Simulation summary

AuKNaP (P21/m), temperature: 300 by Boltzmann equation in PET-MAD (on a structure that the potential relaxed and DFT didn't) -> average κ_L at 300 K (MLIP, BTE) 0.70 W/m-K, largest principal value of the lattice thermal conductivity tensor at 300 K (machine learning interatomic potential, phonon BTE) 0.80 W/m-K, lowest directional lattice thermal conductivity at 300 K from the Boltzmann transport equation with a machine-learning interatomic potential 0.60 W/m-K, MLIP-based Boltzmann-transport lattice thermal conductivity anisotropy (highest/lowest direction) at 300 K 1.22, direction-averaged LTC in the isotopically pure limit at 300 K (MLP-based phonon BTE) 0.70 W/m-K, average fractional linewidth Γ/ω at T = 300 K from the phonon BTE with an ML potential 8.0 %
Li3NO3W (P63mc), temperature: 300 by Boltzmann equation in PET-MAD, on a structure that the potential relaxed and DFT didn't -> average κ_L at 300 K (MLIP, BTE) 12.39 W/m-K, largest principal value of the lattice thermal conductivity tensor at 300 K (machine learning interatomic potential, phonon BTE) 16.15 W/m-K, lowest directional lattice thermal conductivity at 300 K from the Boltzmann transport equation with a machine-learning interatomic potential 10.52 W/m-K, MLIP-based Boltzmann-transport lattice thermal conductivity anisotropy (highest/lowest direction) at 300 K 1.54, direction-averaged LTC in the isotopically pure limit at 300 K (MLP-based phonon BTE) 12.70 W/m-K, average fractional linewidth Γ/ω at T = 300 K from the phonon BTE with an ML potential 1.5 %
F7NiY (P312), temperature: 300 by Boltzmann equation in PET-OMat (on a structure that the potential relaxed and DFT didn't) -> average κ_L at 300 K (MLIP, BTE) 2.10 W/m-K, largest principal value of the lattice thermal conductivity tensor at 300 K (machine learning interatomic potential, phonon BTE) 2.50 W/m-K, lowest directional lattice thermal conductivity at 300 K from the Boltzmann transport equation with a machine-learning interatomic potential 1.90 W/m-K, MLIP-based Boltzmann-transport lattice thermal conductivity anisotropy (highest/lowest direction) at 300 K 1.28, direction-averaged LTC in the isotopically pure limit at 300 K (MLP-based phonon BTE) 2.10 W/m-K, average fractional linewidth Γ/ω at T = 300 K from the phonon BTE with an ML potential 5.5 %
BeCuS3Sc (R-3m), temperature: 300 by Boltzmann equation in PET-MAD, on a structure that the potential relaxed and DFT didn't -> average κ_L at 300 K (MLIP, BTE) 6.80 W/m-K, direction-averaged LTC in the isotopically pure limit at 300 K (MLP-based phonon BTE) 6.86 W/m-K, average fractional linewidth Γ/ω at T = 300 K from the phonon BTE with an ML potential 2.1 %, off-diagonal fraction κ_OD/κ_L at 300 K (phonon Boltzmann transport, MLFF) 6 %, fractional four-phonon scattering rate Γ_4/Γ_tot of heat-carrying phonons at 300 K from the Boltzmann transport equation (BTE) using an ML interatomic potential 8 %, MLIP-BTE mean free path Λ_50 at 50% thermal conductivity accumulation at 300 K 20.2 nm
PtS (P42/mmc), temperature: 300 by Boltzmann equation in PET-MAD, on a structure that the potential relaxed and DFT didn't -> average κ_L at 300 K (MLIP, BTE) 59.61 W/m-K, largest principal value of the lattice thermal conductivity tensor at 300 K (machine learning interatomic potential, phonon BTE) 62.43 W/m-K, lowest directional lattice thermal conductivity at 300 K from the Boltzmann transport equation with a machine-learning interatomic potential 53.96 W/m-K, MLIP-based Boltzmann-transport lattice thermal conductivity anisotropy (highest/lowest direction) at 300 K 1.16, direction-averaged LTC in the isotopically pure limit at 300 K (MLP-based phonon BTE) 61.85 W/m-K, average fractional linewidth Γ/ω at T = 300 K from the phonon BTE with an ML potential 0.3 %
BrN3Sr2U (P63/mmc), temperature: 300 by Boltzmann equation in PET-OMat, on a structure that the potential relaxed and DFT didn't -> average κ_L at 300 K (MLIP, BTE) 3.56 W/m-K, largest principal value of the lattice thermal conductivity tensor at 300 K (machine learning interatomic potential, phonon BTE) 4.73 W/m-K, lowest directional lattice thermal conductivity at 300 K from the Boltzmann transport equation with a machine-learning interatomic potential 1.23 W/m-K, MLIP-based Boltzmann-transport lattice thermal conductivity anisotropy (highest/lowest direction) at 300 K 3.85, direction-averaged LTC in the isotopically pure limit at 300 K (MLP-based phonon BTE) 3.58 W/m-K, average fractional linewidth Γ/ω at T = 300 K from the phonon BTE with an ML potential 2.1 %
KGaSnO4 (P21/m), temperature: 300 by Boltzmann equation in PET-MAD, on a structure that the potential relaxed and DFT didn't -> average κ_L at 300 K (MLIP, BTE) 4.97 W/m-K, largest principal value of the lattice thermal conductivity tensor at 300 K (machine learning interatomic potential, phonon BTE) 6.35 W/m-K, lowest directional lattice thermal conductivity at 300 K from the Boltzmann transport equation with a machine-learning interatomic potential 2.38 W/m-K, MLIP-based Boltzmann-transport lattice thermal conductivity anisotropy (highest/lowest direction) at 300 K 2.67, direction-averaged LTC in the isotopically pure limit at 300 K (MLP-based phonon BTE) 5.02 W/m-K, average fractional linewidth Γ/ω at T = 300 K from the phonon BTE with an ML potential 2.7 %
GeI2La2 (R-3m), temperature: 300 by Boltzmann equation in PET-MAD, on a structure that the potential relaxed and DFT didn't -> average κ_L at 300 K (MLIP, BTE) 3.10 W/m-K, largest principal value of the lattice thermal conductivity tensor at 300 K (machine learning interatomic potential, phonon BTE) 4.50 W/m-K, lowest directional lattice thermal conductivity at 300 K from the Boltzmann transport equation with a machine-learning interatomic potential 0.30 W/m-K, MLIP-based Boltzmann-transport lattice thermal conductivity anisotropy (highest/lowest direction) at 300 K 14.88, direction-averaged LTC in the isotopically pure limit at 300 K (MLP-based phonon BTE) 3.11 W/m-K, average fractional linewidth Γ/ω at T = 300 K from the phonon BTE with an ML potential 1.3 %
monoclinic HfO2, temperature: 300 by Boltzmann equation in PET-OMAD (on a structure that the potential relaxed and DFT didn't) -> average κ_L at 300 K (MLIP, BTE) 11.18 W/m-K [measured: thermal conductivity 1.14 W/(m K) (monoclinic)]
BePdF4 (I-4), temperature: 300 by Boltzmann equation in PET-MAD, on a structure that the potential relaxed and DFT didn't -> average κ_L at 300 K (MLIP, BTE) 9.41 W/m-K, largest principal value of the lattice thermal conductivity tensor at 300 K (machine learning interatomic potential, phonon BTE) 12.25 W/m-K, lowest directional lattice thermal conductivity at 300 K from the Boltzmann transport equation with a machine-learning interatomic potential 3.74 W/m-K, MLIP-based Boltzmann-transport lattice thermal conductivity anisotropy (highest/lowest direction) at 300 K 3.28, direction-averaged LTC in the isotopically pure limit at 300 K (MLP-based phonon BTE) 9.52 W/m-K, average fractional linewidth Γ/ω at T = 300 K from the phonon BTE with an ML potential 1.6 %
C2K2MgO6 (R-3m), temperature: 300 by Boltzmann equation in PET-MAD, on a structure that the potential relaxed and DFT didn't -> average κ_L at 300 K (MLIP, BTE) 2.76 W/m-K, largest principal value of the lattice thermal conductivity tensor at 300 K (machine learning interatomic potential, phonon BTE) 3.18 W/m-K, lowest directional lattice thermal conductivity at 300 K from the Boltzmann transport equation with a machine-learning interatomic potential 1.91 W/m-K, MLIP-based Boltzmann-transport lattice thermal conductivity anisotropy (highest/lowest direction) at 300 K 1.67, direction-averaged LTC in the isotopically pure limit at 300 K (MLP-based phonon BTE) 2.78 W/m-K, average fractional linewidth Γ/ω at T = 300 K from the phonon BTE with an ML potential 3.9 %
ClNbSe (P63mc), temperature: 300 by Boltzmann equation in PET-OMAD, on a structure that the potential relaxed and DFT didn't -> average κ_L at 300 K (MLIP, BTE) 28.27 W/m-K, largest principal value of the lattice thermal conductivity tensor at 300 K (machine learning interatomic potential, phonon BTE) 42.06 W/m-K, lowest directional lattice thermal conductivity at 300 K from the Boltzmann transport equation with a machine-learning interatomic potential 0.68 W/m-K, MLIP-based Boltzmann-transport lattice thermal conductivity anisotropy (highest/lowest direction) at 300 K 61.57, direction-averaged LTC in the isotopically pure limit at 300 K (MLP-based phonon BTE) 29.61 W/m-K, average fractional linewidth Γ/ω at T = 300 K from the phonon BTE with an ML potential 0.5 %
O6PtRh2Sr (Cmcm), temperature: 300 by Boltzmann equation in PET-MAD, on a structure that the potential relaxed and DFT didn't -> average κ_L at 300 K (MLIP, BTE) 20.26 W/m-K, largest principal value of the lattice thermal conductivity tensor at 300 K (machine learning interatomic potential, phonon BTE) 28.83 W/m-K, lowest directional lattice thermal conductivity at 300 K from the Boltzmann transport equation with a machine-learning interatomic potential 4.97 W/m-K, MLIP-based Boltzmann-transport lattice thermal conductivity anisotropy (highest/lowest direction) at 300 K 5.81, direction-averaged LTC in the isotopically pure limit at 300 K (MLP-based phonon BTE) 20.37 W/m-K, average fractional linewidth Γ/ω at T = 300 K from the phonon BTE with an ML potential 0.6 %
LuAuO2 (P63/mmc), temperature: 300 by Boltzmann equation in PET-MAD (on a structure that the potential relaxed and DFT didn't) -> average κ_L at 300 K (MLIP, BTE) 16.10 W/m-K, largest principal value of the lattice thermal conductivity tensor at 300 K (machine learning interatomic potential, phonon BTE) 20.10 W/m-K, lowest directional lattice thermal conductivity at 300 K from the Boltzmann transport equation with a machine-learning interatomic potential 14.1 W/m-K, MLIP-based Boltzmann-transport lattice thermal conductivity anisotropy (highest/lowest direction) at 300 K 1.43, direction-averaged LTC in the isotopically pure limit at 300 K (MLP-based phonon BTE) 16.20 W/m-K, average fractional linewidth Γ/ω at T = 300 K from the phonon BTE with an ML potential 1.2 %
LiMgP (F-43m), temperature: 300 by Boltzmann equation in PET-MAD (on a structure that the potential relaxed and DFT didn't) -> average κ_L at 300 K (MLIP, BTE) 13.80 W/m-K, largest principal value of the lattice thermal conductivity tensor at 300 K (machine learning interatomic potential, phonon BTE) 13.80 W/m-K, lowest directional lattice thermal conductivity at 300 K from the Boltzmann transport equation with a machine-learning interatomic potential 13.8 W/m-K, MLIP-based Boltzmann-transport lattice thermal conductivity anisotropy (highest/lowest direction) at 300 K 1.00, direction-averaged LTC in the isotopically pure limit at 300 K (MLP-based phonon BTE) 14.40 W/m-K, average fractional linewidth Γ/ω at T = 300 K from the phonon BTE with an ML potential 1.0 %
Ca2O4Pt (Cmmm), temperature: 300 by Boltzmann equation in PET-OMAD, on a structure that the potential relaxed and DFT didn't -> average κ_L at 300 K (MLIP, BTE) 19.74 W/m-K, largest principal value of the lattice thermal conductivity tensor at 300 K (machine learning interatomic potential, phonon BTE) 36.09 W/m-K, lowest directional lattice thermal conductivity at 300 K from the Boltzmann transport equation with a machine-learning interatomic potential 11.52 W/m-K, MLIP-based Boltzmann-transport lattice thermal conductivity anisotropy (highest/lowest direction) at 300 K 3.13, direction-averaged LTC in the isotopically pure limit at 300 K (MLP-based phonon BTE) 20.01 W/m-K, average fractional linewidth Γ/ω at T = 300 K from the phonon BTE with an ML potential 1.2 %
BaN2Zn2 (P-3m1), temperature: 300, grain: 50 by Boltzmann equation in PET-MAD (on a structure that the potential relaxed and DFT didn't) -> average κ_L at 300 K (MLIP, BTE) 3.70 W/m-K, largest principal value of the lattice thermal conductivity tensor at 300 K (machine learning interatomic potential, phonon BTE) 3.80 W/m-K, lowest directional lattice thermal conductivity at 300 K from the Boltzmann transport equation with a machine-learning interatomic potential 3.60 W/m-K, MLIP-based Boltzmann-transport lattice thermal conductivity anisotropy (highest/lowest direction) at 300 K 1.04, direction-averaged LTC in the isotopically pure limit at 300 K (MLP-based phonon BTE) 3.70 W/m-K, average fractional linewidth Γ/ω at T = 300 K from the phonon BTE with an ML potential 5.0 %
BrI3OSr3 (P-1), temperature: 300 by Boltzmann equation in PET-MAD, on a structure that the potential relaxed and DFT didn't -> average κ_L at 300 K (MLIP, BTE) 0.33 W/m-K, largest principal value of the lattice thermal conductivity tensor at 300 K (machine learning interatomic potential, phonon BTE) 0.37 W/m-K, lowest directional lattice thermal conductivity at 300 K from the Boltzmann transport equation with a machine-learning interatomic potential 0.30 W/m-K, MLIP-based Boltzmann-transport lattice thermal conductivity anisotropy (highest/lowest direction) at 300 K 1.23, direction-averaged LTC in the isotopically pure limit at 300 K (MLP-based phonon BTE) 0.33 W/m-K, average fractional linewidth Γ/ω at T = 300 K from the phonon BTE with an ML potential 7.6 %
As2Be2Sr (P-3m1), temperature: 300, grain: 50 by Boltzmann equation in PET-MAD, on a structure that the potential relaxed and DFT didn't -> average κ_L at 300 K (MLIP, BTE) 18.83 W/m-K, largest principal value of the lattice thermal conductivity tensor at 300 K (machine learning interatomic potential, phonon BTE) 21.77 W/m-K, lowest directional lattice thermal conductivity at 300 K from the Boltzmann transport equation with a machine-learning interatomic potential 12.96 W/m-K, MLIP-based Boltzmann-transport lattice thermal conductivity anisotropy (highest/lowest direction) at 300 K 1.68, direction-averaged LTC in the isotopically pure limit at 300 K (MLP-based phonon BTE) 19.02 W/m-K, average fractional linewidth Γ/ω at T = 300 K from the phonon BTE with an ML potential 0.8 %
LaO4V (P21/c), temperature: 300 by Boltzmann equation in PET-MAD, on a structure that the potential relaxed and DFT didn't -> average κ_L at 300 K (MLIP, BTE) 2.03 W/m-K, largest principal value of the lattice thermal conductivity tensor at 300 K (machine learning interatomic potential, phonon BTE) 2.33 W/m-K, lowest directional lattice thermal conductivity at 300 K from the Boltzmann transport equation with a machine-learning interatomic potential 1.82 W/m-K, MLIP-based Boltzmann-transport lattice thermal conductivity anisotropy (highest/lowest direction) at 300 K 1.28, direction-averaged LTC in the isotopically pure limit at 300 K (MLP-based phonon BTE) 2.04 W/m-K, average fractional linewidth Γ/ω at T = 300 K from the phonon BTE with an ML potential 3.2 %
RbSb2Zn (P21/c), temperature: 300 by Boltzmann equation in PET-MAD, on a structure that the potential relaxed and DFT didn't -> average κ_L at 300 K (MLIP, BTE) 0.41 W/m-K, largest principal value of the lattice thermal conductivity tensor at 300 K (machine learning interatomic potential, phonon BTE) 0.64 W/m-K, lowest directional lattice thermal conductivity at 300 K from the Boltzmann transport equation with a machine-learning interatomic potential 0.24 W/m-K, MLIP-based Boltzmann-transport lattice thermal conductivity anisotropy (highest/lowest direction) at 300 K 2.67, direction-averaged LTC in the isotopically pure limit at 300 K (MLP-based phonon BTE) 0.41 W/m-K, average fractional linewidth Γ/ω at T = 300 K from the phonon BTE with an ML potential 4.0 %
KLiS (P4/nmm), temperature: 300 by Boltzmann equation in PET-MAD (on a structure that the potential relaxed and DFT didn't) -> average κ_L at 300 K (MLIP, BTE) 3.10 W/m-K, largest principal value of the lattice thermal conductivity tensor at 300 K (machine learning interatomic potential, phonon BTE) 3.50 W/m-K, lowest directional lattice thermal conductivity at 300 K from the Boltzmann transport equation with a machine-learning interatomic potential 2.20 W/m-K, MLIP-based Boltzmann-transport lattice thermal conductivity anisotropy (highest/lowest direction) at 300 K 1.62, direction-averaged LTC in the isotopically pure limit at 300 K (MLP-based phonon BTE) 3.10 W/m-K, average fractional linewidth Γ/ω at T = 300 K from the phonon BTE with an ML potential 3.5 %
LuAP (AlLuO3), temperature: 300 by Boltzmann equation in PET-MAD, on a structure that the potential relaxed and DFT didn't -> average κ_L at 300 K (MLIP, BTE) 9.92 W/m-K, largest principal value of the lattice thermal conductivity tensor at 300 K (machine learning interatomic potential, phonon BTE) 10.99 W/m-K, lowest directional lattice thermal conductivity at 300 K from the Boltzmann transport equation with a machine-learning interatomic potential 9.11 W/m-K, MLIP-based Boltzmann-transport lattice thermal conductivity anisotropy (highest/lowest direction) at 300 K 1.21, direction-averaged LTC in the isotopically pure limit at 300 K (MLP-based phonon BTE) 9.93 W/m-K, average fractional linewidth Γ/ω at T = 300 K from the phonon BTE with an ML potential 1.5 % [measured: thermal conductivity 11 W/(m K) (perovskite, single crystal, 298 K, undoped, approximate average of literature data)]
marcasite-type RuTe2 (Pnnm), temperature: 300 by Boltzmann equation in PET-MAD, on a structure that the potential relaxed and DFT didn't -> average κ_L at 300 K (MLIP, BTE) 19.26 W/m-K, largest principal value of the lattice thermal conductivity tensor at 300 K (machine learning interatomic potential, phonon BTE) 21.86 W/m-K, lowest directional lattice thermal conductivity at 300 K from the Boltzmann transport equation with a machine-learning interatomic potential 17.81 W/m-K, MLIP-based Boltzmann-transport lattice thermal conductivity anisotropy (highest/lowest direction) at 300 K 1.23, direction-averaged LTC in the isotopically pure limit at 300 K (MLP-based phonon BTE) 21.51 W/m-K, average fractional linewidth Γ/ω at T = 300 K from the phonon BTE with an ML potential 0.3 %